PBEsol+DMFT gives Hf2Mo2CN3 [P4/mmm] an electronic heat capacity coefficient γ of 12.344 mJ/(mol K²).
PBEsol+DMFT predicts that the (0001) surface of NbAu4 [R-3m] (11.9 Å film) (remark: doubtful: the k-mesh, or the interpolation on it, may be too coarse) has an electronic heat capacity coefficient γ of 7.300 mJ/(mol K²).
PBEsol+DMFT predicts that Ti$_{2}$InAl [P4/mmm] has an electronic heat capacity coefficient γ of 12.968 mJ/(mol K²).
Measurements on Nb0.875Ti0.125 (alloy, Im-3m) find a Sommerfeld coefficient of 8.9 mJ/(mol K²). PBEsol+DMFT predicts that Nb$_{7}$Ti [I4/mmm] has an electronic heat capacity coefficient γ of 35.832 mJ/(mol K²).
PBEsol+DMFT predicts that CsCl-type RhIn [Pm-3m] has an electronic heat capacity coefficient γ of 4.502 mJ/(mol K²).
PBEsol+DMFT predicts that ScRh3 [Pm-3m] has an electronic heat capacity coefficient γ of 9.996 mJ/(mol K²).
PBEsol+DMFT gives WRh3 [P63/mmc] an electronic heat capacity coefficient γ of 7.688 mJ/(mol K²).
PBEsol+DMFT predicts that a (001)-oriented Mg$_{2}$Ni$_{4}$C surface [I4$_{1}$/amd] (slab thickness = 5.6 Å) has an electronic heat capacity coefficient γ of 23.758 mJ/(mol K²).
PBEsol+DMFT predicts that Mo$_{3}$Cr [P4/mmm] has an electronic heat capacity coefficient γ of 5.952 mJ/(mol K²).
PBEsol+DMFT gives Cr$_{6}$GaGe [Pm$\bar{3}$] an electronic heat capacity coefficient γ of 19.472 mJ/(mol K²).
PBEsol+DMFT gives HfTaMn$_{2}$ [P4/mmm] an electronic heat capacity coefficient γ of 11.540 mJ/(mol K²).
PBEsol+DMFT predicts that V$_{3}$Nb$_{3}$Ge$_{2}$Si [P$\bar{6}$2m] has an electronic heat capacity coefficient γ of 46.989 mJ/(mol K²).
PBEsol+DMFT gives Hf$_{5}$Mo [Cmmm] an electronic heat capacity coefficient γ of 15.174 mJ/(mol K²).
PBEsol+DMFT gives Cr$_{3}$Si [Fm$\bar{3}$m] an electronic heat capacity coefficient γ of 16.528 mJ/(mol K²).
PBEsol+DMFT gives a (100)-oriented ZrMoSi surface [Pnma] (slab thickness = 3.5 Å) an electronic heat capacity coefficient γ of 8.145 mJ/(mol K²).
PBEsol+DMFT predicts that CaCuO$_{2}$ [Cmmm] has an electronic heat capacity coefficient γ of 3.712 mJ/(mol K²).